Calculated properties

Crystal  Symmetry  Functional  Atomic volume [Å³ per atom]
Na2PuBr6  Pnnm  r²SCAN+U  33.6
Fr₃RbCu₄  Pmmm, no. 47  r2SCAN meta-GGA  40.0
NaTaN2  R-3m  r²SCAN+rVV10  11.8
CsK₆GaAs₂  C2/m, no. 12  r2SCAN meta-GGA  55.2
BaSr₂Cu₆Ga₃  C2/m, no. 12  MACE-MPA-0 (machine-learned potential)  22.2
La₄Rh₇Ga₆  Im3̄m, no. 229  r2SCAN meta-GGA  18.9
Y₃Pd₂In₇  R3̄m, no. 166  DFT (PBEsol)  22.6
ZnSn₃(P₂O₇)₂  P2₁/c, no. 14  r2SCAN meta-GGA  13.8